DFT results

Within DFT-LDA, CaMgSe₂ [R-3m, no. 166] is found to have a cell volume (hexagonal axes) of 263.3 Å³, a number of atoms in the cell of 12 and a volume per atom of 21.94 Å³.
Within DFT (PBEsol), VNi₅ [Cmmm, no. 65] is found to have a cell volume (12 atoms) of 127.5 Å³.
1T-TaSe₂ was studied in DFT-LDA, where its cell volume (Z = 1) equals 61.63 Å³.
Within DFT (r2SCAN), Tl2EuTe2 [P-3m1] is found to have a cell volume of 189.1 Å³ and a number of atoms in the cell of 5.
Sc2HfIr2 [P-3m1] was studied in BLYP, where its cell volume (Z = 1) equals 102.9 Å³.
Within HSE06+D3, PbF4 [C2/c] (remark: doubtful: two programs disagree under rev-vdW-DF2) is found to have a cell volume of 246.3 Å³ and a number of formula units Z of 4.
Li₂RhAl [F-43m, no. 216] was studied in DFT (PBEsol), where its cell volume (Z = 4) equals 212.3 Å³.
Within SevenNet-l3i5 (machine-learned potential), RbAgZnO₂ [I4mm, no. 107] is found to have a cell volume of 194.8 Å³ and a number of formula units Z of 2.